DFT results

[r2SCAN] Ruddlesden–Popper Ho₂Ti₂O₅S₂ (remark: 4f levels left out): ΔE_hull = 0.0 meV/atom, crystal density = 5.87 g/cm3
[r2SCAN] HfZrC (C2/m): B_0 = 130 GPa
[r2SCAN] Th₃Co₃Sb₄ (I4̄3d): magnitude of m_s(Co) with SOC = 1.06 μB, total spin moment M_spin with spin–orbit coupling (SOC) = 2.96 μB per formula unit
[r2SCAN] CaNb₃S₆ (P6₃22): real part of the dielectric function at 633 nm = 13, optical dielectric constant (imaginary part, 633 nm) = 1.2
[HSE06 with spin–orbit coupling] Ba3SrMo4O16 (P1), electrons: Seebeck coefficient S at T = 300 K and doping concentration 1e+18 cm⁻³ = -643 μV K⁻¹, Seebeck coefficient S at T = 300 K and doping concentration 1e+19 cm⁻³ = -445 μV K⁻¹, Seebeck coefficient S at T = 300 K and doping concentration 1e+20 cm⁻³ = -249 μV K⁻¹
[r2SCAN] AuGe₁₃Si₁₇P (P1): Bader volume averaged over Au sites = 27.6 Å³, Bader volume averaged over Ge sites = 22.6 Å³, Bader volume averaged over Si sites = 19.6 Å³, Bader volume averaged over P sites = 23.3 Å³
[PBEsol] NiAlGe (F4̄3m), +2.4% uniaxial deformation along [110], cell otherwise fixed: computed bandgap = 0.00 eV
[r2SCAN] Gd₄IrCd (F4̄3m): Gd–Ir nearest-neighbor distance = 2.82 Å, distance between nearest cadmium atoms = 3.09 Å, Gd–Cd nearest-neighbor distance = 3.32 Å
[r2SCAN] ScTi₄Ir₅ (P4/mmm): Fermi-level density of states g(E_F) in the presence of SOC = 0.82 per eV per atom, cohesive energy per atom with spin-orbit coupling (SOC) = 6.41 eV per atom
[r2SCAN+rVV10] C₅RuSe₅ (C2/c), at 2 GPa: lattice parameter a = 12.69 Å, b = 7.466 Å, cell parameter along the c axis = 11.34 Å, crystal density = 3.830 g/cm3, mean nearest-neighbour distance = 1.702 Å, distance from selenium to the closest atom in its first coordination shell = 1.673 Å
[r2SCAN] ordered W₀.₅Mo₀.₅Pt (Pmm2): electron-phonon interaction constant lambda = 0.370, electron mean free path at 300 K = 6.800 nm
[HSE06 with spin–orbit coupling] GaAs/ZnS₀.₆₂₅Te₀.₃₇₅ heterojunction on GaAs(110) (remark: this method failed a lab check: barrier for electrons): E_c(second layer) - E_c(first layer) = 0.154 eV
[r2SCAN] Ca₂Pd₃GeSi₄ (P4̄m2): magnitude of the Ge quadrupole coupling constant = 40.5 MHz, highest Ge NQR frequency = 6.75 MHz
[r2SCAN] SrAg3Au2 (P6/mmm): mean Bader charge on strontium atoms = 1.46 e, mean Bader charge on silver atoms = -0.09 e, mean Bader charge on gold atoms = -0.60 e
[r2SCAN] MoFe₄Pt (F4̄3m): Fermi-level density of states g(E_F) in the presence of SOC = 0.61 per eV per atom
[r2SCAN+U] Mg3Cr4(PO4)6 (P-1): B_0 = 137 GPa
[r2SCAN] KAgSO₄ (P6₃): valence-band hole effective mass within the ab plane = 2.0 m0
[r2SCAN] Ca₃Mg₂Ga (010) (Cmmm), 16.1 Å thick: computed bandgap = 0.00 eV
[r2SCAN] YZn₂AuO₄ (P3̄m1): B_0 = 134 GPa
[r2SCAN+U] AgNiO(AsO₄) (P1̄): computed smallest direct gap = 0.60 eV
[PBEsol] TaCoCuAl (P4mm): density of electronic states g(E) within roughly 0.4 eV on either side of the Fermi level = 0.647 states/eV per atom
[TPSS] Ru₂Ni₅Ge₂Si₂ (P3m1), neutral Ni-site vacancy (VNi) (next to 3 Ge, 5 Ni, 3 Ru and 3 Si), 33-atom supercell, referenced to the pure elements (remark: doubtful: it includes the strain energy of another functional's geometry): defect formation enthalpy ΔH_f = 1.49 eV
[r2SCAN+rVV10] Ca₃LaSb₃ (213̄1) (R3c): surface energy per unit area = 0.89 J/m^2
[SevenNet-0 (machine-learned potential)] ordered SrGa₀.₅Al₃.₅ (P4̄m2): B_0 = 48 GPa
[HSE06] Y2TeS (R3m) (remark: doubtful: it includes the strain energy of another functional's geometry): formation energy per atom = -1.92 eV per atom
[r2SCAN] Ba₂ZnIn₃ (Cm): g(E_F) = 0.43 per eV per atom
[r2SCAN+U] SrV6O11 (Cc): Pugh ratio (K/G) = 2.22, speed of sound (longitudinal) = 7.87 km/s, S-wave velocity V_S = 4.18 km/s, average speed of sound = 4.67 km/s, characteristic Debye temperature Θ = 632 K, minimum lattice contribution to the thermal conductivity = 1.9 W/m·K
[r2SCAN with spin–orbit coupling] BaGa(BO₃)F₂ (P6₃/m), hole-type charge carriers: Seebeck coefficient S at T = 600 K and doping concentration 1e+18 cm⁻³ = 822 μV K⁻¹, Seebeck coefficient S at T = 600 K and doping concentration 1e+19 cm⁻³ = 623 μV K⁻¹, Seebeck coefficient S at T = 600 K and doping concentration 1e+20 cm⁻³ = 425 μV K⁻¹, Seebeck coefficient S at T = 600 K and doping concentration 1e+21 cm⁻³ = 225 μV K⁻¹
[r2SCAN] Y₆P₃Se₂S (C2/m): V/N = 23.0 Å^3/atom
[r2SCAN] CaMg₂AsP (P3m1), temperature: 600 K: 50% quantile of the κ_L-weighted phonon frequency distribution for a 100 nm grain size = 90 cm⁻¹, 90% quantile of the κ_L-weighted phonon frequency distribution for a 100 nm grain size = 180 cm⁻¹
[G0W0@r2SCAN] Si3O6At (C2/m): computed smallest vertical QP gap minus fundamental QP gap (G₀W₀ without e–h interaction) = 0.04 eV
[r2SCAN] Fe₃Pt₄Cu (P4/mmm): shear modulus G = 86 GPa, E = 229 GPa